We ran r²SCAN, quasi-harmonic to first order on alpha-Ta2C [P-3m1] and found that its direction-averaged linear expansion coefficient α_L(300 K) computed with the r2SCAN functional is 4.4 ×10⁻⁶ K⁻¹, its mean α_L (r²SCAN, 300–1000 K) is 5.1 ×10⁻⁶ K⁻¹, its thermodynamic Gruneisen parameter γ_th at T = 300 K from the r2SCAN meta-GGA is 1.48 and its r2SCAN thermal pressure coefficient at 300 K is 3.55 MPa/K. When it is measured, the linear thermal expansion coefficient is 7.8 10⁻⁶/K.
We ran r²SCAN, quasi-harmonic to first order on HfNb3C4 [R-3m] and found that its direction-averaged linear expansion coefficient α_L(300 K) computed with the r2SCAN functional is 6.2 ×10⁻⁶ K⁻¹, its mean α_L (r²SCAN, 300–1000 K) is 7.4 ×10⁻⁶ K⁻¹, its thermodynamic Gruneisen parameter γ_th at T = 300 K from the r2SCAN meta-GGA is 2.00 and its r2SCAN thermal pressure coefficient at 300 K is 5.41 MPa/K.